DFT results

Compound & Space group & Case & Functional & Remark & Result \\
\hline
tetragonal Ta5Si3(211)/monoclinic As2Te3(001) & - & - & r2SCAN+rVV10 with HSE06 band edges & this method failed a lab check: a barrier's change between two metals on one substrate & Schottky barrier to the conduction band 0.131 eV; Schottky barrier to the valence band 0.535 eV \\
Cu2MgSiS4 & Pmn21 & Si 2p3/2 core level & HSE & - & binding energy relative to the valence band maximum 100.61 eV \\
CuRbO2 & Cmcm & at a temperature of 600 K & r²SCAN & - & phonon frequency below which 50% of the heat is carried 160 1/cm; phonon frequency below which 90% of the heat is carried 338 1/cm \\
Zr2O9As2 & C2/m & - & r²SCAN & - & C46 -0.2 GPa \\
Ni5Nb & F-43m & Mo replacing Nb, 1/4 substitution & r2SCAN+rVV10 & - & substitutional energy 1.32 eV \\
Al2GaCu3Se6 & C2 & Fe replacing Cu, 2a site at (0, 0, 0) & r2SCAN with HSE06 band edges & - & N_unpaired (q = +1) 4; N_unpaired (q = 0) 3 \\
PtRh3La4 & Pmm2 & - & r²SCAN & - & La-5d N(E_F) per eV per La atom 0.46; La-4f N(E_F) per eV per La atom 0.048; Rh-4d N(E_F) per eV per Rh atom 0.14; Pt-5d N(E_F) per eV per Pt atom 0.066 \\
Pu2AgTlBr8 & P2/m & - & r2SCAN+rVV10 & - & formation energy relative to the convex hull 81 meV/atom; crystal binding energy relative to isolated atoms 3.52 eV per atom; volumetric mass density 5.80 g/cm³; formation enthalpy with spin-orbit coupling -1.420 eV per atom \\